Computed values

rhombohedral TlGdTe2 (10-14) surface (R-3m), Te-terminated, with TlGd beneath, from the bulk band edges by r2SCAN+rVV10 → surface EA 3.23 eV
triclinic Cs4B9S9 (1-10) surface (P-1), S-terminated, with Cs beneath, from the bulk band edges by DFT-r2SCAN → surface EA 1.61 eV